Simulation summary

Compound	Space group	Method	Result
Sr2ZnSnO5	Cmc21	DFT (r2SCAN)	V<sub>zz</sub>(Zn) 12.5 ×10²¹ V/m²; EFG asymmetry (Zn) 0.40; Zn quadrupolar coupling constant C<sub>Q</sub> (absolute value) 36.7 MHz; highest Zn NQR frequency 10.7 MHz; V<sub>zz</sub>(Sn) 10.3 ×10²¹ V/m²; EFG asymmetry (Sn) 0.84
YInTe2	P2/m	r2SCAN+rVV10	V<sub>zz</sub>(In) 6.62 ×10²¹ V/m²; EFG asymmetry (In) 0.76; In quadrupolar coupling constant C<sub>Q</sub> (absolute value) 124 MHz; highest In NQR frequency 19.6 MHz
tetragonal CoLa<sub>2</sub>Sb<sub>4</sub>	P-4m2	r2SCAN+rVV10	V<sub>zz</sub>(La) 1.35 ×10²¹ V/m²; EFG asymmetry (La) 0.66; La quadrupolar coupling constant C<sub>Q</sub> (absolute value) 6.71 MHz; highest La NQR frequency 1.37 MHz; V<sub>zz</sub>(Co) -2.32 ×10²¹ V/m²; EFG asymmetry (Co) 0.45
La2CoIr4P3	P-4m2	DFT (r2SCAN)	V<sub>zz</sub>(La) -2.22 ×10²¹ V/m²; La quadrupolar coupling constant C<sub>Q</sub> (absolute value) 11.1 MHz; highest La NQR frequency 2.37 MHz; V<sub>zz</sub>(Co) -5.86 ×10²¹ V/m²; EFG asymmetry (Co) 0.00
orthorhombic AgLa<sub>2</sub>RbTe<sub>4</sub>	Cmcm	r2SCAN+rVV10	V<sub>zz</sub>(La) 1.38 ×10²¹ V/m²; EFG asymmetry (La) 0.07; La quadrupolar coupling constant C<sub>Q</sub> (absolute value) 6.89 MHz; highest La NQR frequency 1.48 MHz
tetragonal CuSiP<sub>2</sub>	I-42d	DFT (r2SCAN)	V<sub>zz</sub>(P) 3.96 ×10²¹ V/m²; EFG asymmetry (P) 0.84
C12H18BrNO3	P21	r2SCAN+rVV10	V<sub>zz</sub>(N) -7.89 ×10²¹ V/m²; EFG asymmetry (N) 0.08; N quadrupolar coupling constant C<sub>Q</sub> (absolute value) 3.90 MHz; highest N NQR frequency 3.00 MHz; V<sub>zz</sub>(Br) 66.9 ×10²¹ V/m²; EFG asymmetry (Br) 0.02
rhombohedral Sn<sub>2</sub>NaAs<sub>2</sub>	R-3m	r2SCAN+rVV10	V<sub>zz</sub>(As) -4.33 ×10²¹ V/m²; EFG asymmetry (As) 0.00; As quadrupolar coupling constant C<sub>Q</sub> (absolute value) 32.5 MHz; highest As NQR frequency 16.3 MHz
Tl4GeSiS6	P1	r2SCAN+rVV10	V<sub>zz</sub>(Ge) -7.37 ×10²¹ V/m²; EFG asymmetry (Ge) 0.87; Ge quadrupolar coupling constant C<sub>Q</sub> (absolute value) 34.9 MHz; highest Ge NQR frequency 5.45 MHz; V<sub>zz</sub>(Si) -2.54 ×10²¹ V/m²; EFG asymmetry (Si) 0.96
Pr$_{2}$MgPdO$_{6}$	P2$_{1}$/c, monoclinic	DFT (r2SCAN)	V<sub>zz</sub>(Mg) -0.182 ×10²¹ V/m²; EFG asymmetry (Mg) 0.35; Mg quadrupolar coupling constant C<sub>Q</sub> (absolute value) 0.876 MHz; highest Mg NQR frequency 0.257 MHz
trigonal Al<sub>2</sub>Zn<sub>2</sub>YCa	P-3m1	DFT (r2SCAN)	V<sub>zz</sub>(Zn) 6.32 ×10²¹ V/m²; EFG asymmetry (Zn) 0.00; Zn quadrupolar coupling constant C<sub>Q</sub> (absolute value) 18.6 MHz; highest Zn NQR frequency 5.59 MHz; V<sub>zz</sub>(Al) 2.99 ×10²¹ V/m²; EFG asymmetry (Al) 0.00
NaOsO3	Pnma	DFT (r2SCAN)	V<sub>zz</sub>(Na) -0.68 ×10²¹ V/m²; EFG asymmetry (Na) 0.51; Na quadrupolar coupling constant C<sub>Q</sub> (absolute value) 1.72 MHz; highest Na NQR frequency 0.898 MHz
tetragonal SnPdTi<sub>2</sub>	P4/mmm	DFT (r2SCAN)	V<sub>zz</sub>(Ti) -2.38 ×10²¹ V/m²; EFG asymmetry (Ti) 0.04; Ti quadrupolar coupling constant C<sub>Q</sub> (absolute value) 14.2 MHz; highest Ti NQR frequency 3.05 MHz; V<sub>zz</sub>(Pd) -8.08 ×10²¹ V/m²; EFG asymmetry (Pd) 0.00
tetragonal Zn<sub>2</sub>BaGeSi	I4mm	DFT (r2SCAN)	V<sub>zz</sub>(Ba) 5.55 ×10²¹ V/m²; EFG asymmetry (Ba) 0.00; Ba quadrupolar coupling constant C<sub>Q</sub> (absolute value) 31.7 MHz; highest Ba NQR frequency 15.8 MHz; V<sub>zz</sub>(Zn) -1.86 ×10²¹ V/m²; EFG asymmetry (Zn) 0.87
monoclinic NbTi<sub>4</sub>N	C2/c	DFT (r2SCAN)	V<sub>zz</sub>(Nb) 5.73 ×10²¹ V/m²; EFG asymmetry (Nb) 0.14; Nb quadrupolar coupling constant C<sub>Q</sub> (absolute value) 44.3 MHz; highest Nb NQR frequency 7.37 MHz; V<sub>zz</sub>(N) 1.34 ×10²¹ V/m²; EFG asymmetry (N) 0.12
Ge3AsP2	C2/m	r2SCAN+rVV10	V<sub>zz</sub>(As) -7.56 ×10²¹ V/m²; EFG asymmetry (As) 0.48; As quadrupolar coupling constant C<sub>Q</sub> (absolute value) 56.9 MHz; highest As NQR frequency 29.5 MHz